{"formula": "Cs2LiAlP2", "sg": "Ibam", "xc": "r2SCAN+rVV10 shifted to the HSE06 gap", "theoretical offset of the absorption onset above the band gap [eV]": 0.30, "direct absorption edge (α = 10 μm⁻¹) [eV]": 3.13, "optical absorption coefficient for vertical transitions at a wavelength of 589 nm [per μm]": 0.00, "ideal solar conversion efficiency of a 0.5 micron thick PV cell without phonon-assisted absorption [%]": 9.3}
{"formula": "WMoTe2Se2", "sg": "P3m1", "xc": "r2SCAN shifted to the HSE06 gap+SOC", "theoretical offset of the absorption onset above the band gap [eV]": 0.86, "direct absorption edge (α = 10 μm⁻¹) [eV]": 1.67, "optical absorption coefficient for vertical transitions at a wavelength of 589 nm [per μm]": 25, "ideal solar conversion efficiency of a 0.5 micron thick PV cell without phonon-assisted absorption [%]": 5.6}
{"formula": "Y2MnN3", "sg": "Immm", "xc": "r2SCAN shifted to the HSE06 gap", "theoretical offset of the absorption onset above the band gap [eV]": 0.20, "direct absorption edge (α = 10 μm⁻¹) [eV]": 1.50, "optical absorption coefficient for vertical transitions at a wavelength of 589 nm [per μm]": 17, "ideal solar conversion efficiency of a 0.5 micron thick PV cell without phonon-assisted absorption [%]": 26.7}
{"formula": "SrLuCuSe2S", "sg": "Cmcm", "xc": "r2SCAN shifted to the HSE06 gap", "theoretical offset of the absorption onset above the band gap [eV]": 0.84, "direct absorption edge (α = 10 μm⁻¹) [eV]": 3.82, "optical absorption coefficient for vertical transitions at a wavelength of 589 nm [per μm]": 0.00, "ideal solar conversion efficiency of a 0.5 micron thick PV cell without phonon-assisted absorption [%]": 6.1}
{"formula": "ZnMnTe2", "sg": "R3m", "xc": "r2SCAN+rVV10 shifted to the HSE06 gap", "theoretical offset of the absorption onset above the band gap [eV]": 0.14, "direct absorption edge (α = 10 μm⁻¹) [eV]": 3.05, "optical absorption coefficient for vertical transitions at a wavelength of 589 nm [per μm]": 0.00, "ideal solar conversion efficiency of a 0.5 micron thick PV cell without phonon-assisted absorption [%]": 13.0}
{"formula": "Pb3Bi2Se6", "sg": "R-3m", "xc": "r2SCAN shifted to the HSE06 gap+SOC", "theoretical offset of the absorption onset above the band gap [eV]": 0.12, "direct absorption edge (α = 10 μm⁻¹) [eV]": 1.06, "optical absorption coefficient for vertical transitions at a wavelength of 589 nm [per μm]": 44, "ideal solar conversion efficiency of a 0.5 micron thick PV cell without phonon-assisted absorption [%]": 5.4}
{"formula": "Tl2HfI5Br", "sg": "I4mm", "xc": "r2SCAN+rVV10 shifted to the HSE06 gap", "theoretical offset of the absorption onset above the band gap [eV]": 0.26, "direct absorption edge (α = 10 μm⁻¹) [eV]": 3.35, "optical absorption coefficient for vertical transitions at a wavelength of 589 nm [per μm]": 0.00, "ideal solar conversion efficiency of a 0.5 micron thick PV cell without phonon-assisted absorption [%]": 5.2}
{"formula": "Cs3NaMo2S8", "sg": "P-3m1", "xc": "r2SCAN+rVV10 shifted to the HSE06 gap", "theoretical offset of the absorption onset above the band gap [eV]": 0.26, "direct absorption edge (α = 10 μm⁻¹) [eV]": 2.76, "optical absorption coefficient for vertical transitions at a wavelength of 589 nm [per μm]": 0.00, "ideal solar conversion efficiency of a 0.5 micron thick PV cell without phonon-assisted absorption [%]": 8.4}
{"formula": "ordered Rb2.5K0.5Bi", "sg": "P-6m2", "xc": "r2SCAN+rVV10 shifted to the HSE06 gap", "theoretical offset of the absorption onset above the band gap [eV]": 0.28, "direct absorption edge (α = 10 μm⁻¹) [eV]": 1.63, "optical absorption coefficient for vertical transitions at a wavelength of 589 nm [per μm]": 30, "ideal solar conversion efficiency of a 0.5 micron thick PV cell without phonon-assisted absorption [%]": 4.7}
{"formula": "Na3Sr2MoO6", "sg": "C2/m", "xc": "r2SCAN+U shifted to the HSE06 gap", "theoretical offset of the absorption onset above the band gap [eV]": 1.52, "direct absorption edge (α = 10 μm⁻¹) [eV]": 3.88, "optical absorption coefficient for vertical transitions at a wavelength of 589 nm [per μm]": 0.0076, "ideal solar conversion efficiency of a 0.5 micron thick PV cell without phonon-assisted absorption [%]": 5.3}
{"formula": "Ca5AgO6", "sg": "C2/m", "xc": "r2SCAN shifted to the HSE06 gap", "theoretical offset of the absorption onset above the band gap [eV]": 0.04, "direct absorption edge (α = 10 μm⁻¹) [eV]": 1.94, "optical absorption coefficient for vertical transitions at a wavelength of 589 nm [per μm]": 1.5, "ideal solar conversion efficiency of a 0.5 micron thick PV cell without phonon-assisted absorption [%]": 20.7}
{"formula": "Ti2VO4", "sg": "Fdd2", "xc": "r2SCAN+U shifted to the HSE06 gap", "theoretical offset of the absorption onset above the band gap [eV]": 0.12, "direct absorption edge (α = 10 μm⁻¹) [eV]": 2.34, "optical absorption coefficient for vertical transitions at a wavelength of 589 nm [per μm]": 4.5, "ideal solar conversion efficiency of a 0.5 micron thick PV cell without phonon-assisted absorption [%]": 27.3}
{"formula": "ZrSeSI2", "sg": "P-1", "xc": "r2SCAN+rVV10 shifted to the HSE06 gap", "theoretical offset of the absorption onset above the band gap [eV]": 0.11, "direct absorption edge (α = 10 μm⁻¹) [eV]": 2.48, "optical absorption coefficient for vertical transitions at a wavelength of 589 nm [per μm]": 1.3, "ideal solar conversion efficiency of a 0.5 micron thick PV cell without phonon-assisted absorption [%]": 19.4}
{"formula": "ZnRhF6", "sg": "P-31c", "xc": "r2SCAN shifted to the HSE06 gap", "theoretical offset of the absorption onset above the band gap [eV]": 0.04, "direct absorption edge (α = 10 μm⁻¹) [eV]": 3.37, "optical absorption coefficient for vertical transitions at a wavelength of 589 nm [per μm]": 0.00, "ideal solar conversion efficiency of a 0.5 micron thick PV cell without phonon-assisted absorption [%]": 7.9}
{"formula": "Mn3Fe5O12", "sg": "P1", "xc": "r2SCAN+U shifted to the HSE06 gap", "theoretical offset of the absorption onset above the band gap [eV]": 0.02, "direct absorption edge (α = 10 μm⁻¹) [eV]": 3.18, "optical absorption coefficient for vertical transitions at a wavelength of 589 nm [per μm]": 0.00, "ideal solar conversion efficiency of a 0.5 micron thick PV cell without phonon-assisted absorption [%]": 17.4}
{"formula": "BaPtS3", "sg": "P63/mmc", "xc": "r2SCAN shifted to the HSE06 gap", "theoretical offset of the absorption onset above the band gap [eV]": 0.64, "direct absorption edge (α = 10 μm⁻¹) [eV]": 2.36, "optical absorption coefficient for vertical transitions at a wavelength of 589 nm [per μm]": 0.42, "ideal solar conversion efficiency of a 0.5 micron thick PV cell without phonon-assisted absorption [%]": 14.0}
{"formula": "LaEuCuO4", "sg": "I4mm", "xc": "r2SCAN shifted to the HSE06 gap", "theoretical offset of the absorption onset above the band gap [eV]": 0.41, "direct absorption edge (α = 10 μm⁻¹) [eV]": 3.33, "optical absorption coefficient for vertical transitions at a wavelength of 589 nm [per μm]": 0.00, "ideal solar conversion efficiency of a 0.5 micron thick PV cell without phonon-assisted absorption [%]": 5.9}
{"formula": "KY2CuS4", "sg": "Cmcm", "xc": "r2SCAN shifted to the HSE06 gap", "theoretical offset of the absorption onset above the band gap [eV]": 0.39, "direct absorption edge (α = 10 μm⁻¹) [eV]": 3.72, "optical absorption coefficient for vertical transitions at a wavelength of 589 nm [per μm]": 0.00, "ideal solar conversion efficiency of a 0.5 micron thick PV cell without phonon-assisted absorption [%]": 9.6}
{"formula": "C8H10N4O2", "sg": "P-1", "xc": "r2SCAN+rVV10 shifted to the HSE06 gap", "theoretical offset of the absorption onset above the band gap [eV]": 0.03, "direct absorption edge (α = 10 μm⁻¹) [eV]": 2.56, "optical absorption coefficient for vertical transitions at a wavelength of 589 nm [per μm]": 0.00, "ideal solar conversion efficiency of a 0.5 micron thick PV cell without phonon-assisted absorption [%]": 11.4}
{"formula": "RbScGeS4", "sg": "P21/m", "xc": "r2SCAN+rVV10 shifted to the HSE06 gap", "theoretical offset of the absorption onset above the band gap [eV]": 0.40, "direct absorption edge (α = 10 μm⁻¹) [eV]": 3.82, "optical absorption coefficient for vertical transitions at a wavelength of 589 nm [per μm]": 0.00, "ideal solar conversion efficiency of a 0.5 micron thick PV cell without phonon-assisted absorption [%]": 3.1}
{"formula": "SrYAuSe3", "sg": "P21/m", "xc": "r2SCAN+rVV10 shifted to the HSE06 gap", "theoretical offset of the absorption onset above the band gap [eV]": 0.03, "direct absorption edge (α = 10 μm⁻¹) [eV]": 2.98, "optical absorption coefficient for vertical transitions at a wavelength of 589 nm [per μm]": 5.7, "ideal solar conversion efficiency of a 0.5 micron thick PV cell without phonon-assisted absorption [%]": 24.0}
{"formula": "CdAs2", "sg": "P21/c", "xc": "r2SCAN+rVV10 shifted to the HSE06 gap", "theoretical offset of the absorption onset above the band gap [eV]": 0.03, "direct absorption edge (α = 10 μm⁻¹) [eV]": 2.02, "optical absorption coefficient for vertical transitions at a wavelength of 589 nm [per μm]": 12, "ideal solar conversion efficiency of a 0.5 micron thick PV cell without phonon-assisted absorption [%]": 19.4}
{"formula": "Cu2ZrSe2S", "sg": "C2/m", "xc": "r2SCAN shifted to the HSE06 gap", "theoretical offset of the absorption onset above the band gap [eV]": 0.34, "direct absorption edge (α = 10 μm⁻¹) [eV]": 2.06, "optical absorption coefficient for vertical transitions at a wavelength of 589 nm [per μm]": 11, "ideal solar conversion efficiency of a 0.5 micron thick PV cell without phonon-assisted absorption [%]": 22.8}
{"formula": "Tb4OsBr4", "sg": "C2/c", "xc": "r2SCAN+rVV10 shifted to the HSE06 gap", "remark": "4f levels left out", "theoretical offset of the absorption onset above the band gap [eV]": 0.23, "direct absorption edge (α = 10 μm⁻¹) [eV]": 1.88, "optical absorption coefficient for vertical transitions at a wavelength of 589 nm [per μm]": 15, "ideal solar conversion efficiency of a 0.5 micron thick PV cell without phonon-assisted absorption [%]": 27.2}